According to PBEsol, NbGeAs [P4/nmm] has a cell volume of 99.78 Å³ and a number of formula units Z of 2.
At the PBEsol level, YTaGe [P4/nmm] shows a conventional cell volume of 123.0 Å³, a number of formula units Z of 2 and a volume per atom of 20.51 Å³.
At the PBEsol level, Mg₃ZnO₄ [Pm-3m] shows a cell volume V of 75.62 Å³, a number of formula units Z of 1 and a volume per atom of 9.452 Å³.
At the r2SCAN level, Sc₄AgAl₃ [Pmmm] shows a unit cell volume of 156.2 Å³, a number of formula units Z of 1 and a volume per atom of 19.52 Å³.